DFT results

compound	space group	functional	electrons per atom (filled shells, Pb 6p)	band centre from the valence band top (filled shells, Pb 6p) [eV]	electrons per atom (filled shells, Hg 5d)	band centre from the valence band top (filled shells, Hg 5d) [eV]	electrons per atom (filled shells, O 2p)	band centre from the valence band top (filled shells, O 2p) [eV]
monoclinic Tl<sub>2</sub>PbHgO<sub>2</sub>	P2<sub>1</sub>/m	r2SCAN+rVV10	1.3	-3.14	10	-6.70	4.9	-2.84